DFT results

| crystal | space group | method | result |
|---|---|---|---|
| Pt$_{2}$ZrTiS$_{4}$Se$_{4}$ | C2/m | r2SCAN+D3(BJ) | unit cell volume 505.1 Å³; number of formula units Z 2 |
| Ga3P2As | P3m1 | PET-MAD-S 1.6 (machine-learned potential) | cell volume V (Z = 1) 126.3 Å³; volume per atom 21.05 Å³ |
| Mo$_{2}$CuRuNi$_{2}$Ga$_{2}$ | C222 | r2SCAN | unit cell volume 210.9 Å³; number of formula units Z 2 |
| Na$_{9}$Fe$_{4}$Mo$_{5}$O$_{24}$(PO$_{4}$) | R3m | r2SCAN+U | unit cell volume (hexagonal axes, Z = 3) 1834 Å³; volume per atom 13.01 Å³ |
| Pt2SSe | P-6m2 | r2SCAN+rVV10 | cell volume 69.87 Å³; number of formula units Z 1; volume per atom 17.47 Å³ |
| YSc$_{2}$In$_{2}$N$_{5}$ | R-3m | PBE | cell volume V (hexagonal axes) 386.1 Å³; number of atoms in the cell 30 |
| Pb$_{2}$HgSTe$_{2}$ | P3m1 | r2SCAN | unit cell volume (Z = 1) 235.2 Å³; volume per atom 39.20 Å³ |
| CuNiZn$_{2}$Ge | P2/m | HSE06 | conventional cell volume (10 atoms) 141.9 Å³ |
| K2CdZnP2 | Pmmn | r2SCAN | conventional cell volume 311.4 Å³; number of formula units Z 2 |
| RbNa$_{2}$TaSe$_{4}$ | I-42m | AM05 | unit cell volume (16 atoms) 512.9 Å³ |
| CoPt8 | I4/mmm | r2SCAN | volume of the unit cell (18 atoms) 269.0 Å³ |
| RuCo$_{4}$Ni | P3m1 | MACE-MPA-0 (machine-learned potential) | unit cell volume (Z = 1) 69.05 Å³ |
| Ca$_{4}$Mn$_{3}$Zn | Pmm2 | PBEsol | unit cell volume 200.2 Å³; number of formula units Z 1 |
| Au$_{2}$CuTiTe$_{4}$ | I-42m | r2SCAN | volume of the unit cell 466.0 Å³; number of atoms in the cell 16 |
| Mg$_{3}$Zn$_{2}$S$_{3}$Se$_{2}$ | R3m | PBEsol | conventional cell volume (hexagonal axes) 675.7 Å³; number of formula units Z 3 |
| BaCaIrZn$_{6}$ | P3m1 | HISS | unit cell volume 183.7 Å³; number of atoms in the cell 9; volume per atom 20.41 Å³ |